DFT results

KLiCuBr4 (P-1) by r2SCAN+rVV10 shifted to the HSE06 gap -> index of refraction at 589 nm for light polarized 51° from the c-axis 1.94, refractive index at 589 nm in a direction 43° from the a axis 2.20, index of refraction at 589 nm for light polarized 45° from the c-axis 2.86
trigonal Gd₂GeCl₂ (P-3m1) by r2SCAN+rVV10 -> per-atom electron population of the occupied Ge(4p) states 3.2, centroid of the occupied Ge 4p PDOS (E_VBM = 0) -1.21 eV, per-atom electron population of the occupied Cl(3p) states 5.4, centroid of the occupied Cl 3p PDOS (E_VBM = 0) -5.07 eV